Simulation summary

1. delafossite ScCuO2 (No. 166): PET-OMat-S (machine-learned potential) conventional cell volume (hexagonal axes) 156.7 Å³, number of atoms in the cell 12, volume per atom 13.06 Å³